Computed values

Compound  Symmetry  Case  experimental value  Theory  Result
rock-salt YS  Fm-3m  -  -  DFT (PBEsol)  ω_log 15.9 meV; λ_L (clean limit) 36 nm; coherence length ξ of the defect-free superconductor 305 nm; spread of SC gap Δ(k) over the FS 60 %; electron–phonon coupling constant times mean square phonon energy 230 meV²
fluorite-type CoSi2  -  at 5 GPa  CoSi2 (Fm-3m) at ambient pressure: plasma energy = 5.8 eV (optical)  DFT (PBEsol)  DOS within ~0.2 eV of E_F 0.329 states/eV per atom; Fermi-surface average of v_F 7.658 10⁵ m/s; isotropically averaged Drude plasma energy 6.554 eV; orientationally averaged ρλ figure of merit 9.090 10⁻¹⁶ Ω m²
Mn3RuN  Pm-3m  -  -  DFT (r2SCAN)  mean atomic volume 12 Å^3/atom
Be2Mn  P6_3/mmc  double counting: fixed, kelvin: 600  -  PBEsol+DMFT at 600 K with a fixed double counting, paramagnetic  DMFT bandgap E_g in the PM phase 0.0 eV; mass renormalisation factor within DMFT 2.8; DMFT Sommerfeld coefficient C_el/T per formula unit 17.1 mJ/(mol K²); largest PM-state long-lived site magnetic moment along one axis calculated with DMFT 1.4 μB; maximum root-mean-square z component of the instantaneous local moment in DMFT 2.39 μB
CsTaTe3  Cmc2_1  -  -  DFT (r2SCAN)  electronic DOS at the Fermi energy normalised by its emptier-side mean 0.46; average density of states on the emptier side 0.57 per eV per atom
CrCsSe2  R-3m  -  -  r2SCAN+rVV10  ρ 5.50 g/cm³; energy relative to competing phases -5 meV per atom; cohesive energy of the solid 3.58 eV per atom
elpasolite BiCs2F6Na  Fm-3m  -  -  an optimally tuned hybrid with spin-orbit coupling  calculated bandgap 7.4 eV
AcGeHMg  P-6m2  -  -  an optimally tuned hybrid (PBE-based)  SR exact-exchange weight from optimal tuning 16.0 %; mean-square spread of the Wannier orbital chosen for optimal tuning 5.57 Å²
Hf2SnS6  P-3m1  -  -  PBE+D3(BJ)  calculated widest gap in the density of states around E_F 0.892 eV; calculated HOMO-LUMO energy gap ΔE_HL 0.892 eV
half-Heusler AuMgSn  -  -  -  DFT (LDA)  DOS within ~0.2 eV of E_F 0.333 states/eV per atom; Fermi-surface average of v_F 10.26 10⁵ m/s
CaBeF4  I41/a  -  -  r2SCAN+U, at the ground state's structure  estimated energy gap from the Eu²⁺ 5d level to the bottom of the conduction band 1.11 eV
BrH2Li2N  Pmmn  -  -  the Bethe-Salpeter equation (on r2SCAN's bands)  S_1 exciton binding energy (BSE) 1.356 eV; splitting between the lowest singlet and the lowest bright exciton 0.000 meV; total oscillator strength of the first bright excitonic transition 1.59 per nm³; polarization-maximized oscillator strength of the lowest bright excitonic transition 4.8 per nm³; singlet–triplet exchange splitting of the lowest exciton 279.4 meV